{"formula": "NbO(PO4)", "sg": "P4/n", "xc": "r²SCAN", "cell volume V (14 atoms) [Å³]": 169.1}
{"formula": "ordered CGe0.5Si0.5", "sg": "R3m", "xc": "r²SCAN", "cell volume V (hexagonal axes, 24 atoms) [Å³]": 294.3, "volume per atom [Å³]": 12.26}
{"formula": "titanium(IV) oxide", "sg": "Pnma", "xc": "Buckingham (force field)", "cell volume V (Z = 4) [Å³]": 205.4}
{"formula": "LaZr7Si8 (lanthanum zirconium silicide)", "sg": "Cm", "xc": "r²SCAN", "cell volume V (32 atoms) [Å³]": 595.2, "volume per atom [Å³]": 18.60}
{"formula": "Zr11N12", "sg": "P-31m", "xc": "r²SCAN", "cell volume V (Z = 1) [Å³]": 295.8}
{"formula": "C4H8N2O2Se", "sg": "P-1", "xc": "rVV10", "cell volume V (34 atoms) [Å³]": 327.8}
{"formula": "Na2CsPO4", "sg": "I-42m", "xc": "PET-MAD-S 1.6 (machine-learned potential)", "cell volume V (16 atoms) [Å³]": 248.2}
{"formula": "Sr3Al2Se6O18", "sg": "R-3c", "xc": "r²SCAN", "cell volume V (hexagonal axes) [Å³]": 2520, "number of formula units Z": 6}
{"formula": "Pt3CoSi4", "sg": "Pm", "xc": "PBEsol", "cell volume V (Z = 1) [Å³]": 111.7}
{"formula": "Rb2NaGaI4 (rubidium sodium gallium iodide)", "sg": "P2/m", "xc": "LDA", "cell volume V [Å³]": 301.7, "number of formula units Z": 1}
{"formula": "ScGeNO2", "sg": "Imma", "xc": "r²SCAN", "cell volume V [Å³]": 201.1, "number of formula units Z": 4}
{"formula": "SrCdSb2 (strontium cadmium antimonide)", "sg": "Pnma", "xc": "r2SCAN+rVV10", "cell volume V [Å³]": 472.0, "number of atoms in the cell": 16, "volume per atom [Å³]": 29.50}
{"formula": "intermetallic Pd2Au", "sg": "I4/mmm", "xc": "PET-OMAD-S (machine-learned potential)", "cell volume V (Z = 2) [Å³]": 91.93}
{"formula": "Pb2LaTaO6 (lead lanthanum tantalum oxide)", "sg": "C2/m", "xc": "MACE-MPA-0 (machine-learned potential)", "cell volume V [Å³]": 316.7, "number of formula units Z": 2}
{"formula": "intermetallic Ru2Rh4In5Ga", "sg": "I4mm", "xc": "PET-OMat-S (machine-learned potential)", "cell volume V (24 atoms) [Å³]": 395.0}
{"formula": "MoGe", "sg": "Cmcm", "xc": "r²SCAN", "cell volume V (Z = 4) [Å³]": 123.3}
{"formula": "LiNiMnF6", "sg": "P42nm", "xc": "r2SCAN+U", "cell volume V [Å³]": 198.5, "number of formula units Z": 2}
{"formula": "Hf2Cr2C3 (hafnium chromium carbide)", "sg": "C2/m", "xc": "r²SCAN", "cell volume V [Å³]": 165.1, "number of formula units Z": 2, "volume per atom [Å³]": 11.79}
{"formula": "Sr2ZrSnO6 (strontium zirconium tin oxide)", "sg": "P4/mcc", "xc": "r²SCAN", "cell volume V [Å³]": 273.0, "number of atoms in the cell": 20}
{"formula": "TlMgO6Br", "sg": "P312", "xc": "SCAN", "cell volume V (Z = 1) [Å³]": 103.4}
{"formula": "PtTeSe4", "sg": "C2/m", "xc": "r2SCAN+rVV10", "cell volume V [Å³]": 296.5, "number of formula units Z": 2}
{"formula": "BAl3AsSb3", "sg": "P3m1", "xc": "r²SCAN", "cell volume V (Z = 1) [Å³]": 205.5, "volume per atom [Å³]": 25.68}
{"formula": "BiScSe3 (bismuth scandium selenide)", "sg": "Pnma", "xc": "r2SCAN+rVV10", "cell volume V (20 atoms) [Å³]": 531.0}
{"formula": "BST 50/50", "sg": "Fm-3m", "xc": "RPBE", "cell volume V [Å³]": 521.2, "number of atoms in the cell": 40}
{"formula": "Y2GaVO7 (yttrium gallium vanadium oxide)", "sg": "Cm", "xc": "PBE", "cell volume V [Å³]": 325.8, "number of formula units Z": 2, "volume per atom [Å³]": 14.81}
{"formula": "K2LiOsO6 (potassium lithium osmium oxide)", "sg": "Imm2", "xc": "r²SCAN", "cell volume V [Å³]": 262.4, "number of formula units Z": 2, "volume per atom [Å³]": 13.12}
{"formula": "orthorhombic perovskite silver metaniobate", "sg": "Pbcm", "xc": "r2SCAN+rVV10", "cell volume V (Z = 8) [Å³]": 483.6, "volume per atom [Å³]": 12.09}
{"formula": "CaMoN2", "sg": "P63mc", "xc": "r²SCAN", "cell volume V [Å³]": 180.5, "number of formula units Z": 4}
{"formula": "intermetallic RhPt3", "sg": "P4/mmm", "xc": "r²SCAN", "cell volume V [Å³]": 60.00, "number of atoms in the cell": 4, "volume per atom [Å³]": 15.00}
{"formula": "TmSb", "sg": "F-43m", "xc": "MACE-MPA-0 (machine-learned potential)", "cell volume V [Å³]": 324.1, "number of formula units Z": 4}
{"formula": "Bi2Te2O7", "sg": "C2/m", "xc": "PBEsol", "cell volume V [Å³]": 357.4, "number of formula units Z": 2}
{"formula": "MnP-type molybdenum monoarsenide", "sg": "Pnma", "xc": "PET-OMAD-S (machine-learned potential)", "cell volume V [Å³]": 127.2, "number of formula units Z": 4}